Computed values

Ga5Sb3Se3 (space group Pmm2) by HSE06 hybrid DFT → unit cell volume 311.9 Å³, number of atoms in the cell 11
intermetallic ScRu2Au3Zn4 (space group R-3m) by r2SCAN meta-GGA → unit cell volume (hexagonal axes) 459.6 Å³, number of formula units Z 3
Tl2CrCl4 (thallium chromium chloride) (space group I4/mmm) by r²SCAN+U+rVV10 → unit cell volume (14 atoms) 381.1 Å³, volume per atom 27.22 Å³
OsSb2 (space group Pnnm) by RPBE → unit cell volume (6 atoms) 134.6 Å³
diamond-cubic germanium (space group Fd-3m) by DFT-LDA → unit cell volume 178.6 Å³, number of atoms in the cell 8
intermetallic CrNi12Ga3 (space group P4/mmm) by r2SCAN meta-GGA → unit cell volume 176.3 Å³, number of formula units Z 1, volume per atom 11.02 Å³
Pb2Mg2S3Se (space group Pmm2) by TM → unit cell volume 232.4 Å³, number of atoms in the cell 8, volume per atom 29.05 Å³
Ba3Sc4O9 (barium scandium oxide) (space group R-3) by MACE-MPA-0+D3(BJ) (machine-learned potential) → unit cell volume (hexagonal axes) 697.3 Å³, number of formula units Z 3, volume per atom 14.53 Å³
Cs3Cu4O8 (space group P-1) by r2SCAN meta-GGA → unit cell volume (Z = 1) 281.2 Å³, volume per atom 18.75 Å³
MnV2O5 (manganese vanadium oxide) (space group C2/c) by r²SCAN+U → unit cell volume (32 atoms) 396.5 Å³
intermetallic Ti2Ni5Pd (space group I4/mmm) by r²SCAN+rVV10 → unit cell volume 190.3 Å³, number of atoms in the cell 16
cubic aluminum arsenide by PBEsol+D3(BJ) → unit cell volume 181.3 Å³, number of atoms in the cell 8, volume per atom 22.67 Å³